DFT results

## monoclinic AsAuCO (P21/m, No. 11)
HSE06+D3(BJ) results
bulk modulus B: 13 GPa

## triclinic C26H26Br2CuN6O2S2 (P-1, No. 2)
r²SCAN+rVV10 results
V_zz(Br): -4.01 ×10²¹ V/m²
asymmetry parameter of the electric field gradient at Br: 0.60
Br NQCC (absolute value): 29.9 MHz
highest ν_NQR(Br): 15.8 MHz

## monoclinic As4CoF18 (P21/c, No. 14)
HSE06 results
electronic dielectric constant: 2.13
index of refraction: 1.46
refractive index anisotropy (Δn): 0.006
optical reflectivity at photon energies below E_g: 0.035
optical polarizability: 20.1 Å³ per formula unit

## La2ZnPtO6 (R-3)
r2SCAN results
remark: without LO-TO splitting
highest optical phonon frequency at Γ: 662 cm-1